Crystal, Symmetry, Method, States at the Fermi level [per eV per atom]
Hg3PaCl6, C2/m, r2SCAN+rVV10, 0.071
CuScZrSe4, Imma, r²SCAN, 0.015
BaIr2Ga2, I4/mmm, r²SCAN, 0.22
Gd2CuGa3, P3m1, r²SCAN, 0.16